Calculated properties

r2SCAN+rVV10 shifted to the HSE06 gap predicts that Rb2AuBi (Cmcm) has a long-wavelength limit of the optical refractive index n∞ of 2.85, an ε_inf of 8.13, a real part of the complex refractive index at 589 nm of 4.53, a double refraction at long wavelengths of 0.670, an optical birefringence at 589 nm of 1.722 and a threshold energy for direct absorption of 1 per micrometer of 1.89 eV. r2SCAN + SOC predicts that holes in Sr2AgO2F (R-3m) (remark: The holes are so heavy that they may hop rather than move in bands, which the calculation assumes) has a Seebeck coefficient (1e+18 cm⁻³ doping, 900 K) of 901 μV/K, a Seebeck coefficient (1e+19 cm⁻³ doping, 900 K) of 703 μV/K, a Seebeck coefficient (1e+20 cm⁻³ doping, 900 K) of 504 μV/K and a Seebeck coefficient (1e+21 cm⁻³ doping, 900 K) of 305 μV/K.